r2SCAN meta-GGA gives Zr3TiN5 [P63/mmc] a density of 5.91 g cm⁻³, a signed distance to the hull of all other phases (positive above) of 116 meV per atom, a cohesive energy Ec of 6.80 eV/atom and a density of states at the Fermi level of 0.21 per eV per atom.

r2SCAN meta-GGA gives CaMg5Bi3 [Amm2] a density of 5.38 g cm⁻³, a signed distance to the hull of all other phases (positive above) of 177 meV per atom, a cohesive energy Ec of 2.25 eV/atom and a density of states at the Fermi level of 0.34 per eV per atom.

r2SCAN+rVV10 predicts that SnVO3F [P21] has a density of 5.72 g cm⁻³, a signed distance to the hull of all other phases (positive above) of 46 meV per atom and a cohesive energy Ec of 5.41 eV/atom.

r2SCAN+rVV10 gives Fe3VS4 [P63mc] a density of 4.88 g cm⁻³, a signed distance to the hull of all other phases (positive above) of 10 meV per atom and a cohesive energy Ec of 4.73 eV/atom.

HSE06 hybrid DFT gives CaGa2P2O7 [R32] a density of 3.296 g cm⁻³, a ⟨dNN⟩ of 1.727 angstrom, an a-axis lattice constant of 5.038 angstrom, a lattice parameter c of 24.30 angstrom and an average P-site bond length (3 nearest neighbors) of 1.631 angstrom.

optB86b-vdW gives Pb2SnC6N3H24I7Br2 [P1] a density of 3.71 g cm⁻³ and a signed distance to the hull of all other phases (positive above) of 48 meV per atom.

r2SCAN+rVV10 predicts that Co2SbSe [P-6m2] has a density of 7.96 g cm⁻³, a cohesive energy Ec of 3.93 eV/atom and a density of states at the Fermi level of 0.552 per eV per atom.

r2SCAN meta-GGA predicts that Fe3Rh3Si2 [Pmmm] has a density of 8.77 g cm⁻³, a signed distance to the hull of all other phases (positive above) of 119 meV per atom, a cohesive energy Ec of 5.38 eV/atom and a density of states at the Fermi level of 0.42 per eV per atom.

r2SCAN meta-GGA gives MnNiSi [P63/mmc] a density of 6.59 g cm⁻³, a signed distance to the hull of all other phases (positive above) of 71 meV per atom, a cohesive energy Ec of 4.64 eV/atom and a density of states at the Fermi level of 0.46 per eV per atom.

r2SCAN meta-GGA gives V3Sb4 [C2/m] a density of 6.73 g cm⁻³, a signed distance to the hull of all other phases (positive above) of 105 meV per atom, a cohesive energy Ec of 3.60 eV/atom and a density of states at the Fermi level of 0.38 per eV per atom.

r2SCAN meta-GGA gives amorphous Mn-B-Co-Ni (27 at.% B, 12 at.% Co and 11 at.% Ni, balance Mn) (remark: a learned potential made the glass) a density of 6.695 g cm⁻³, a mean coordination of 11.755, a bond length averaged over all bonds of 2.471 angstrom and a formation energy of -0.061 eV/atom.

r2SCAN meta-GGA gives Cu2AlBO4 [I-4] a density of 5.034 g cm⁻³, a ⟨dNN⟩ of 1.677 angstrom, an a-axis lattice constant of 4.421 angstrom, a lattice parameter c of 7.727 angstrom and an average Cu-site bond length (4 nearest neighbors) of 2.113 angstrom.

r2SCAN+rVV10 predicts that amorphous boron aluminum silicon phosphorus oxide (B0.39Al0.24Si0.24P0.13O1.75) (remark: a learned potential made the glass) has a density of 2.269 g cm⁻³, an E of 58.782 GPa, an average cation coordination number of 3.688, a bond length averaged over all bonds of 1.564 angstrom and a formation energy of -2.757 eV/atom.

r2SCAN+rVV10 gives AuAs [Imma] (spin-unpolarized) a density of 11.14 g cm⁻³, a cohesive energy Ec of 3.38 eV/atom and a density of states at the Fermi level of 0.296 per eV per atom.

r2SCAN meta-GGA gives ScGeTe [P4/nmm] a density of 6.09 g cm⁻³, a signed distance to the hull of all other phases (positive above) of 143 meV per atom, a cohesive energy Ec of 4.25 eV/atom and a density of states at the Fermi level of 0.48 per eV per atom.

r2SCAN+U+rVV10 gives CoSnWO6 [Pbcn] a density of 7.55 g cm⁻³ and a signed distance to the hull of all other phases (positive above) of 82 meV per atom.

r2SCAN meta-GGA predicts that CdHgSSe [Cm] has a density of 6.399 g cm⁻³, a ⟨dNN⟩ of 2.582 angstrom, an a-axis lattice constant of 7.391 angstrom, a unit-cell parameter b of 12.80 angstrom, a lattice parameter c of 7.406 angstrom and a conventional unit cell angle β of 109.5 degrees.

r2SCAN+rVV10 predicts that ScAl4Bi4 [P21/c] has a density of 7.11 g cm⁻³, a signed distance to the hull of all other phases (positive above) of 43 meV per atom, a cohesive energy Ec of 3.44 eV/atom and a density of states at the Fermi level of 0.24 per eV per atom.

r2SCAN meta-GGA predicts that In3Al2GaP6 [Cm] has a density of 3.942 g cm⁻³, a ⟨dNN⟩ of 2.427 angstrom, an a-axis lattice constant of 17.55 angstrom, a unit-cell parameter b of 4.014 angstrom, a lattice parameter c of 8.030 angstrom and a conventional unit cell angle β of 103.2 degrees.

r2SCAN+U predicts that Ni19FeO20 [P-1] has a density of 6.73 g cm⁻³ and a signed distance to the hull of all other phases (positive above) of 9 meV per atom.

r2SCAN meta-GGA gives Mg2CdSe3 [Cc] a density of 4.065 g cm⁻³, a ⟨dNN⟩ of 2.586 angstrom, an a-axis lattice constant of 7.355 angstrom, a unit-cell parameter b of 12.74 angstrom, a lattice parameter c of 7.361 angstrom and a conventional unit cell angle β of 109.5 degrees.

r2SCAN meta-GGA predicts that RhB2 [Pmmn] has a density of 7.488 g cm⁻³, a ⟨dNN⟩ of 1.905 angstrom, an a-axis lattice constant of 2.987 angstrom, a unit-cell parameter b of 4.606 angstrom, a lattice parameter c of 4.014 angstrom and an average Rh-site bond length (8 nearest neighbors) of 2.204 angstrom.

r2SCAN meta-GGA gives Nb2GaN [Cmcm] a density of 8.18 g cm⁻³, a cohesive energy Ec of 5.89 eV/atom and a density of states at the Fermi level of 0.377 per eV per atom.

r2SCAN meta-GGA gives LaPdBi [P63mc] a density of 9.51 g cm⁻³, a signed distance to the hull of all other phases (positive above) of 55 meV per atom, a cohesive energy Ec of 4.49 eV/atom and a density of states at the Fermi level of 0.07 per eV per atom.